First-principles data

Mn2Al3Ga3 (space group Cmm2, orthorhombic) by r2SCAN (remark: doubtful: it includes the strain energy of another functional's geometry) => energy per atom referenced to the C222 atomic arrangement 15.03 meV per atom